When LaSiI (P3̄m1, no. 164) is calculated with DFT (r2SCAN), the cell volume is 190.1 Å³ and the number of formula units Z is 2.
We ran DFT (r2SCAN) on SnMn₄V₅ (P4/mmm, no. 123) and found that its cell volume (10 atoms) is 145.3 Å³.
We ran revPBE+D3(BJ) on ZnSiN₂ (R3m, no. 160) and found that its cell volume (hexagonal axes, 12 atoms) is 125.1 Å³.
We ran DFT (r2SCAN) on Ta₂CaK₂O₇ (I4/mmm, no. 139) and found that its cell volume (24 atoms) is 339.4 Å³.
When FeBa₂SbS₅ (Pnma, no. 62) is calculated with r2SCAN+rVV10, the cell volume is 953.3 Å³, the number of formula units Z is 4 and the volume per atom is 26.48 Å³.
When NiCo₂Si₃ (C2/m, no. 12) is calculated with BEEF-vdW, the cell volume is 135.1 Å³ and the number of formula units Z is 2.
We ran r2SCAN+rVV10 on Cs2CdNp3S8 (Cm) and found that its cell volume is 927.9 Å³ and its number of atoms in the cell is 28.
When GdInO2 (Pmmn) is calculated with DFT (r2SCAN), the cell volume is 151.4 Å³, the number of formula units Z is 2 and the volume per atom is 18.93 Å³.